DFT results

compound  symmetry  functional  result
CrCsP2SSe6  C2  r2SCAN+rVV10 shifted to the HSE06 gap  computed onset above band gap 0.07 eV; onset of direct absorption at 10 per μm 2.74 eV; direct absorption at 589 nm 0.00 per μm; efficiency of an ideal solar cell 0.5 μm thick by direct absorption 11.8 %
IrSbTe  P21/c  r2SCAN shifted to the HSE06 gap  computed onset above band gap 1.12 eV; onset of direct absorption at 10 per μm 1.93 eV; direct absorption at 589 nm 18 per μm; efficiency of an ideal solar cell 0.5 μm thick by direct absorption 5.3 %
Co2Fe3O24P6V  P1  r2SCAN+U shifted to the HSE06 gap  computed onset above band gap 0.17 eV; onset of direct absorption at 10 per μm 2.60 eV; direct absorption at 589 nm 0.00 per μm; efficiency of an ideal solar cell 0.5 μm thick by direct absorption 15.8 %
Li4O4Rh  P-1  r2SCAN shifted to the HSE06 gap  computed onset above band gap 0.14 eV; onset of direct absorption at 10 per μm 1.81 eV; efficiency of an ideal solar cell 0.5 μm thick by direct absorption 21.5 %
La3CuGeSe7  P63  r2SCAN+rVV10 shifted to the HSE06 gap  computed onset above band gap 0.36 eV; onset of direct absorption at 10 per μm 2.94 eV; direct absorption at 589 nm 0.00 per μm; efficiency of an ideal solar cell 0.5 μm thick by direct absorption 11.0 %
Eu2S4Si  P21/m  r2SCAN shifted to the HSE06 gap  computed onset above band gap 0.08 eV; onset of direct absorption at 10 per μm 3.19 eV; direct absorption at 589 nm 1.8 per μm; efficiency of an ideal solar cell 0.5 μm thick by direct absorption 20.2 %
F19Fe10O  P1  r2SCAN+U shifted to the HSE06 gap  computed onset above band gap 1.12 eV; onset of direct absorption at 10 per μm 3.52 eV; direct absorption at 589 nm 0.090 per μm; efficiency of an ideal solar cell 0.5 μm thick by direct absorption 5.8 %
Cl6CsKPb2  R3  r2SCAN shifted to the HSE06 gap+SOC  computed onset above band gap 0.05 eV; onset of direct absorption at 10 per μm 3.50 eV; direct absorption at 589 nm 0.00 per μm; efficiency of an ideal solar cell 0.5 μm thick by direct absorption 12.2 %
Rb3Ac2PuO6  C2/m  r2SCAN shifted to the HSE06 gap  computed onset above band gap 0.26 eV; onset of direct absorption at 10 per μm 5.63 eV; direct absorption at 589 nm 0.00 per μm; efficiency of an ideal solar cell 0.5 μm thick by direct absorption 12.6 %
I6Pb2Sr  C2/m  r2SCAN shifted to the HSE06 gap+SOC  computed onset above band gap 0.03 eV; onset of direct absorption at 10 per μm 3.03 eV; direct absorption at 589 nm 0.00 per μm; efficiency of an ideal solar cell 0.5 μm thick by direct absorption 9.2 %
BSe3Sr  P21/c  r2SCAN+rVV10 shifted to the HSE06 gap  computed onset above band gap 0.03 eV; onset of direct absorption at 10 per μm 2.19 eV
At2Sn2Te  R-3m  r2SCAN shifted to the HSE06 gap+SOC  computed onset above band gap 0.31 eV; onset of direct absorption at 10 per μm 1.39 eV; direct absorption at 589 nm 60 per μm; efficiency of an ideal solar cell 0.5 μm thick by direct absorption 14.1 %